Calculated properties

crystal & symmetry & system & functional & largest long-lived d-shell local moment in the paramagnetic state [μB] & largest instantaneous d-shell magnetic moment [μB] \\
\hline
BaCuCrTe3 & P21/m & neutral vacancy on the Ba sublattice, 24-atom cell & PBEsol+DMFT & 3.509 & 3.700 \\
CuAsO4 & C2/m & - & PBEsol+DMFT & 0.000 & 0.827 \\